Computed values

When NaZnInTe3 (space group P21) is calculated with r2SCAN, the net magnetic moment is 0.00 μB per atom.
We ran r2SCAN on LiMn4Ga8 (space group I4/mmm) (remark: the magnetic order is undecided) and found that its net magnetic moment is 0.80 μB per atom.
We ran r2SCAN+rVV10 on cubic AuSbAs (space group P2₁3, cubic) and found that its net magnetic moment is 0.00 μB per atom.
When rhombohedral SrCaNH (space group R3m, rhombohedral) is calculated with r2SCAN, the net magnetic moment is 0.00 μB per atom.
When Zr3Cu4Ge4 (space group Immm) is calculated with PBE, the net magnetic moment is 0.00 μB per atom.
We ran r2SCAN on LiPO2F2 (space group P-421m) and found that its net magnetic moment is 0.00 μB per atom.
We ran r2SCAN+rVV10 on monoclinic ZrBrCl (space group Pm, monoclinic) and found that its net magnetic moment is 0.00 μB per atom.
We ran r2SCAN on CaAg2F8 (space group I422) and found that its net magnetic moment is 0.00 μB per atom.
We ran r2SCAN on ThGeSiN4 (space group I-4) and found that its net magnetic moment is 0.00 μB per atom.
We ran PBE on BeWO4 (space group I41/amd) and found that its net magnetic moment is 0.00 μB per atom.
We ran r2SCAN on hexagonal Y₂MnCo₃ (space group P6/mmm, hexagonal) and found that its net magnetic moment is 0.00 μB per atom.
We ran r2SCANh on CaAlTaO5 (space group C2/c) and found that its net magnetic moment is 0.00 μB per atom.
When monoclinic KPt₄P (space group C2/m, monoclinic) is calculated with r2SCAN, the net magnetic moment is 0.00 μB per atom.
We ran r2SCAN on orthorhombic K₁₀Na₅Al₅H₂₆ (space group Imm2, orthorhombic) and found that its net magnetic moment is 0.00 μB per atom.
When hexagonal RbBaBi (space group P6̄2m, hexagonal) is calculated with r2SCAN+rVV10, the net magnetic moment is 0.00 μB per atom.
When tetragonal CsLiCdSe₂ (space group I4̄m2, tetragonal) is calculated with r2SCAN+rVV10, the net magnetic moment is 0.00 μB per atom.